r2SCAN+U predicts that the triclinic perovskite bismuth nickelate (1̄12) surface (terminated by a half layer of O over a half layer of O, 2 O and O) has an unoccupied surface-state depth (Ec − Ess) of 0.17 eV and a mean of the two principal surface stresses (tension positive) of 1.1 N/m.
r2SCAN meta-GGA gives the (101) surface of HfTiO4 (I41/a) (ending in O over Hf) an unoccupied surface-state depth (Ec − Ess) of 0.27 eV and a mean of the two principal surface stresses (tension positive) of 2.5 N/m.
r2SCAN+rVV10 predicts that the K₂NaAlP₂ (010) surface (#72) (terminated by K over P) has an unoccupied surface-state depth (Ec − Ess) of 0.94 eV and a mean of the two principal surface stresses (tension positive) of 0.4 N/m.